Calculated properties

SrPtSi3 [Cmmm]
functional: r²SCAN
unit cell volume: 394.2 Å³
number of atoms in the cell: 20

orthorhombic In3P2Sb [Imm2]
functional: PBEsol
unit cell volume (Z = 2): 337.8 Å³

hexagonal MnZn3 [P63/mmc]
functional: r²SCAN
unit-cell volume: 111.8 Å³
number of atoms in the cell: 8

orthorhombic Ca4H2F2Br3Cl [Fmm2]
functional: r2SCAN+D3(BJ)
cell volume V (48 atoms): 908.3 Å³

rhombohedral CsAsF6 [R-3]
functional: PBE
remark: doubtful
conventional cell volume (hexagonal axes, Z = 3): 473.7 Å³

CaZnSe2 [R-3m]
functional: HISS
unit cell volume (hexagonal axes): 267.0 Å³
number of formula units Z: 3
volume per atom: 22.25 Å³

tetragonal Pd2CuAl [I4/mmm]
functional: PBEsol
unit-cell volume (8 atoms): 107.2 Å³
volume per atom: 13.40 Å³

tetragonal W3Be4B4 [I4/mmm]
functional: r²SCAN
conventional cell volume: 195.6 Å³
number of formula units Z: 2

hexagonal ordered Si0.5Ge0.5 [P63/mmc]
functional: optB86b-vdW
unit cell volume (4 atoms): 72.57 Å³

rhombohedral ZnCdSe2 [R3m]
functional: SevenNet-0 (machine-learned potential)
cell volume (hexagonal axes): 320.1 Å³
number of formula units Z: 3

rhombohedral Ti2GaP [R-3m]
functional: r²SCAN
volume of the conventional unit cell (hexagonal axes, 12 atoms): 196.3 Å³

CdI2-type FeI2
functional: rev-vdW-DF2
cell volume (Z = 1): 91.17 Å³